CuNaC2 in P4/mmm, #123 | r2SCAN | electron density-of-states effective mass: 0.69 m_0 | electron effective density of states (Nc) at 300 K: 1.4e+19 per cm³ | energy separation to the next conduction band: 3.71 eV | hole mass: 1.6 m_0 | density of states effective mass of holes: 2.0 m_0 | VB effective density of states at 300 K: 7.3e+19 per cm³
KInCl4 in I-4 | HSE06 (remark: doubtful: it relaxed to a cell whose proportions differ from the given one's by over 8%) | lowest q = 0 optical phonon frequency ν_opt (minus sign if imaginary): -32.27 cm⁻¹